Computed values

## RhGeTe (P21/c)
HSE results
computed smallest direct band-gap energy E$_g$,dir: 1.01 eV
computed electronic band gap E$_g$ with SOC included: 0.66 eV
computed min. direct gap (incl. SOC): 1.01 eV

## C$_{11}$H$_{12}$N$_2$O$_3$S (#2)
r²SCAN+rVV10 results
shortest H–N distance: 1.02 Å
shortest C–H distance: 1.08 Å
shortest C–O distance: 1.23 Å
shortest C–N distance: 1.32 Å
shortest C–C distance: 1.39 Å
shortest C–S distance: 1.75 Å

## chalcopyrite AgAlTe$_2$, temperature: 300, mass of: Ag, mass: 197.0
Boltzmann equation in r²SCAN+rVV10, with Ag's mass set to 197 results
r2SCAN Boltzmann-transport lattice thermal conductivity κ$_{lat}$ at 300 K, averaged over x, y and z, with the mass of one element artificially changed: 1.03 W/(m K)
largest eigenvalue of κ$_{lat}$ (r2SCAN, phonon BTE, T = 300 K, one element's mass altered): 1.06 W/(m K)
lattice thermal conductivity along the least conductive direction at 300 K (BTE, r2SCAN, one element's atomic mass modified): 0.96 W/(m K)
ratio of maximum to minimum directional lattice thermal conductivity at 300 K from the Boltzmann transport equation with r2SCAN and an altered atomic mass for one element: 1.11
isotopically pure average lattice thermal conductivity at 300 K (r2SCAN, BTE, one element's mass changed): 1.03 W/(m K)
mean relative phonon linewidth at 300 K (BTE, r2SCAN, one element's mass changed): 3.07 %

## Li$_4$CrSbO$_6$ (#5)
r²SCAN+U results
m$_h$* (∥ b): 4.2 m₀
hole effective mass at 4° from the a axis: 12 m₀
m$_h$* (4° from c*): 40 m₀